RuAsP (space group P2/m, no. 10) / r²SCAN / CB effective mass me* at 12° from the a* direction 0.44 m_0 / me* along b 0.73 m_0 / me* at 12° from c 2.0 m_0
Ag3B5O9 (space group P212121, no. 19) / r²SCAN / me* along b 0.76 m_0 / conduction-band effective mass along c 0.87 m_0 / electron effective mass along the a axis 0.90 m_0
BaSrF4 (space group P4/mmm, no. 123) / r²SCAN / electron mass m* in the basal (ab) plane 0.58 m_0 / conduction-band effective mass along c 0.66 m_0
ScTaSi2O8 (space group I-4m2, no. 119) / r²SCAN / electron mass m* in the basal (ab) plane 1.7 m_0 / conduction-band effective mass along c 5.5 m_0